Calculated properties

R-3m CdCN2(11-20) on P-3m1 HfS2(0001) | r2SCAN+rVV10 with HSE06 band edges | valence-band offset (CdCN2 minus HfS2): 1.11 eV | conduction-band offset (CdCN2 minus HfS2): 2.86 eV
SiC (100) [F-43m]/Sr3GeO (010) | r2SCAN+rVV10 with HSE06 band edges | valence-band offset (SiC minus Sr3GeO): -1.27 eV | conduction-band offset (SiC minus Sr3GeO): 0.294 eV
P21/c XeF4(10-2) on P21/c La2Si2O7(011) | r2SCAN+rVV10 with HSE06 band edges | valence-band offset (XeF4 minus La2Si2O7): -1.69 eV | conduction-band offset (XeF4 minus La2Si2O7): -3.99 eV
SrCuAs (0001)/InGaZnO4 (11-20) | r2SCAN+rVV10 with HSE06 band edges | valence-band offset (SrCuAs minus InGaZnO4): 3.23 eV | conduction-band offset (SrCuAs minus InGaZnO4): 0.77 eV
hexagonal MoS2 (0001)/LiI (100), fit 2 | r2SCAN+rVV10 with HSE06 band edges | valence-band offset (MoS2 minus LiI): 0.542 eV | conduction-band offset (MoS2 minus LiI): -2.98 eV
P42/mnm FeGa3(001) on F-43m CdS(110), fit 2 | r2SCAN+rVV10 with HSE06 band edges | valence-band offset (FeGa3 minus CdS): 1.42 eV | conduction-band offset (FeGa3 minus CdS): 0.232 eV
NaHoS2 (0001)/MgF2 (110) | r2SCAN+rVV10 with HSE06 band edges (remark: 4f levels left out) | valence-band offset (NaHoS2 minus MgF2): 7.59 eV | conduction-band offset (NaHoS2 minus MgF2): 1.07 eV
SrTiO3 (100)/BaMoO4 (001) | r2SCAN+rVV10 with HSE06 band edges | valence-band offset (SrTiO3 minus BaMoO4): 1.60 eV | conduction-band offset (SrTiO3 minus BaMoO4): -0.590 eV